First-principles data

IrPt₃Ni₃ (101̄1) (#148), slab thickness = 11.0 Å by DFT (r2SCAN) → work function φ 5.2 eV
TiTaCrRu (#99) by DFT (r2SCAN) → electron occupation of the 4d subshell per ruthenium atom 7.3, occupied Ru 4d band centre relative to EF -2.94 eV
In₂GaN₂As (#156) by DFT (r2SCAN) → lowest optical-branch frequency at the BZ center (negative for an imaginary mode) 26.23 cm⁻¹
K₂PdBr₄Cl₂ (#12) by r2SCAN+rVV10 → theoretical Eg (direct) 0.81 eV